| Compound | Symmetry | Method | Curie-Weiss temperature θCW [K] |
|---|---|---|---|
| tetragonal intermetallic Sc5Co2In2Ga | P4/mbm | DFT-r2SCAN | 269 |
| Zr3Co2 | C2/m | DFT-r2SCAN | 131 |